First-principles data

| Compound | Case | Method | Remark | Result |
|---|---|---|---|---|
| amorphous Al2O3 | Os on Al's site, mean over sites | DFT-HSE06 | this method missed its lab check; a learned potential made the glass | vertical level position in the gap measured from EV, charge change +1 to 0 4.33 eV; vertical defect level below Ec, charge state +1 to 0 1.13 eV; vertical level position in the gap measured from EV, charge change 0 to +1 1.57 eV; vertical defect level below Ec, charge state 0 to +1 3.89 eV; vertical level position in the gap measured from EV, charge change -1 to 0 2.43 eV; vertical defect level below Ec, charge state -1 to 0 3.03 eV |
| Ta28.57O71.43 glass | Sc_{Ta} center, site-averaged | DFT-HSE06 | this method missed its lab check; a learned potential made the glass | vertical level position in the gap measured from EV, charge change -1 to -2 3.26 eV; vertical defect level below Ec, charge state -1 to -2 1.63 eV |
| amorphous InGaZnO4 | point defect V_Ga, site-to-site average | DFT-HSE06 | this method missed its lab check; a learned potential made the glass; often inside a band | vertical level position in the gap measured from EV, charge change -2 to -3 3.08 eV; vertical defect level below Ec, charge state -2 to -3 -0.39 eV |
| amorphous HfO2 | interstitial N, mean over sites | DFT-HSE06 | this method missed its lab check; a learned potential made the glass | vertical level position in the gap measured from EV, charge change 0 to +1 0.65 eV; vertical defect level below Ec, charge state 0 to +1 4.97 eV; vertical level position in the gap measured from EV, charge change 0 to -1 4.30 eV; vertical defect level below Ec, charge state 0 to -1 1.32 eV; vertical level position in the gap measured from EV, charge change -1 to 0 0.69 eV; vertical defect level below Ec, charge state -1 to 0 4.92 eV |
| Si36.36N18.18O45.45 glass | C_{i} center, site-averaged | DFT-HSE06 | this method missed its lab check in oxides; a learned potential made the glass; HSE06 spreads holes too much in silica | vertical level position in the gap measured from EV, charge change +2 to +1 3.38 eV; vertical defect level below Ec, charge state +2 to +1 2.15 eV; vertical level position in the gap measured from EV, charge change +1 to 0 3.35 eV; vertical defect level below Ec, charge state +1 to 0 2.05 eV; vertical level position in the gap measured from EV, charge change 0 to +1 0.25 eV; vertical defect level below Ec, charge state 0 to +1 5.34 eV |
| Nb28.57O71.43 glass | O_{i} center, site-averaged | DFT-HSE06 | this method missed its lab check; a learned potential made the glass; only 3 of 6 sites gave a value | vertical level position in the gap measured from EV, charge change -2 to -1 0.08 eV; vertical defect level below Ec, charge state -2 to -1 4.18 eV |
| In40O60 glass | Ge_{In} center, site-averaged | DFT-HSE06 | this method missed its lab check; a learned potential made the glass; only 1 of 6 sites gave a value | vertical level position in the gap measured from EV, charge change 0 to +1 0.70 eV; vertical defect level below Ec, charge state 0 to +1 1.21 eV |
| Si42.86N57.14 glass | Ba_{Si} center, site-averaged | DFT-HSE06 | this method missed its lab check in oxides; a learned potential made the glass | vertical level position in the gap measured from EV, charge change -1 to -2 2.85 eV; vertical defect level below Ec, charge state -1 to -2 1.36 eV |
| Zr33.33O66.67 glass | Ir_{Zr} center, site-averaged | DFT-HSE06 | this method missed its lab check; a learned potential made the glass | vertical level position in the gap measured from EV, charge change +1 to 0 3.04 eV; vertical defect level below Ec, charge state +1 to 0 2.17 eV; vertical level position in the gap measured from EV, charge change 0 to +1 0.85 eV; vertical defect level below Ec, charge state 0 to +1 4.36 eV; vertical level position in the gap measured from EV, charge change 0 to -1 3.49 eV; vertical defect level below Ec, charge state 0 to -1 1.72 eV |